DFT-r2SCAN run on YMgAu2 [Fm-3m, #225], (100) face, terminated by YMg over 2 Au and, on the other side, terminated by 2 Au over YMg finished: surface energy averaged over both terminations = 1.28 J m⁻², average tensile surface stress (τ11 + τ22)/2 = 0.7 N/m
DFT-r2SCAN run on FeNb3S6 [P6322, #182], (0001) face, terminated by 3 S over 3 Nb and, on the other side, terminated by Fe over 3 S finished: surface energy averaged over both terminations = 0.69 J m⁻², average tensile surface stress (τ11 + τ22)/2 = -0.3 N/m
DFT-r2SCAN run on Ca2Pt2Ge [C2/c, #15], (001) face, terminated by Ge over Ca and, on the other side, terminated by Ca over 2 Pt finished: surface energy averaged over both terminations = 1.07 J m⁻², average tensile surface stress (τ11 + τ22)/2 = 1.0 N/m
DFT-r2SCAN run on MgTiIrAl [F-43m, #216], (111) face, terminated by a half layer of Mg over Al and, on the other side, terminated by a half layer of Mg over Ti finished: surface energy averaged over both terminations = 1.92 J m⁻², average tensile surface stress (τ11 + τ22)/2 = 2.9 N/m
DFT-r2SCAN run on BaIr2Cu [R3m, #160], (10-11) face, terminated by Ir over Ir and Ba and, on the other side, terminated by Cu over Ba finished: surface energy averaged over both terminations = 1.52 J m⁻², average tensile surface stress (τ11 + τ22)/2 = 0.5 N/m
DFT-r2SCAN run on Ca2Fe9O13 [C2/m, #12], (001) face, terminated by O over Fe and, on the other side, terminated by CaO over O finished: surface energy averaged over both terminations = 1.45 J m⁻², average tensile surface stress (τ11 + τ22)/2 = -0.9 N/m
DFT-r2SCAN run on C15 YIr2, (110) face, terminated by Ir over YIr and, on the other side, terminated by YIr over Ir finished: surface energy averaged over both terminations = 2.28 J m⁻², average tensile surface stress (τ11 + τ22)/2 = 1.6 N/m
DFT-r2SCAN run on NiAuBi2 [P-3m1, #164], (10-11) face, terminated by Ni over Bi and, on the other side, terminated by Bi over Au finished: surface energy averaged over both terminations = 0.73 J m⁻², average tensile surface stress (τ11 + τ22)/2 = 0.4 N/m
DFT-r2SCAN run on NaVS2 [R3m], (01-15) surface, ending in VS2 over Na and, on the other side, ending in Na over VS2 and Na finished: surface energy averaged over both terminations = 0.49 J m⁻², average tensile surface stress (τ11 + τ22)/2 = 1.1 N/m
DFT-r2SCAN run on BaDy2PdO5 [P4/mbm], (001) surface, ending in half a plane of O over Dy2O and, on the other side, ending in half a plane of O over BaPd finished: surface energy averaged over both terminations = 1.61 J m⁻², bulk CBM minus lowest unoccupied surface-state energy = 1.31 eV, average tensile surface stress (τ11 + τ22)/2 = -0.7 N/m
DFT-r2SCAN run on Ti11Se4 [C2/m, #12], (001) face, terminated by a half layer of Se over Ti and, on the other side, terminated by a half layer of Se over 2 Ti finished: surface energy averaged over both terminations = 1.28 J m⁻², average tensile surface stress (τ11 + τ22)/2 = 0.2 N/m
DFT-r2SCAN run on Ba6SnNb4O18 [R-3m], (10-17) surface, ending in BaO over O, BaO, BaO and Ba and, on the other side, ending in BaO over O and Ba finished: surface energy averaged over both terminations = 1.01 J m⁻², height of occupied surface states above the valence-band maximum (VBM) = 0.41 eV, bulk CBM minus lowest unoccupied surface-state energy = 0.46 eV, average tensile surface stress (τ11 + τ22)/2 = 1.9 N/m
DFT-r2SCAN run on Y4MgZn3 [Pmmm, #47], (001) face, terminated by YZn over Y and, on the other side, terminated by Y over Zn finished: surface energy averaged over both terminations = 1.15 J m⁻², average tensile surface stress (τ11 + τ22)/2 = 1.0 N/m
DFT-r2SCAN run on MnSn [P6/mmm, #191], (10-11) face, terminated by 2 Mn over Sn and, on the other side, terminated by Sn over MnSn finished: surface energy averaged over both terminations = 1.06 J m⁻², average tensile surface stress (τ11 + τ22)/2 = 0.6 N/m
DFT-r2SCAN run on SrNiIn4 [Cmcm, #63], (010) face, terminated by 2 In over In and, on the other side, terminated by In over Sr finished: surface energy averaged over both terminations = 0.80 J m⁻², average tensile surface stress (τ11 + τ22)/2 = 0.3 N/m
DFT-r2SCAN run on Y2ScIrGa3Ge2 [Amm2, #38], (001) face, terminated by 2 Ge over Sc and, on the other side, terminated by Ir over 2 Ga finished: surface energy averaged over both terminations = 1.24 J m⁻², average tensile surface stress (τ11 + τ22)/2 = 1.8 N/m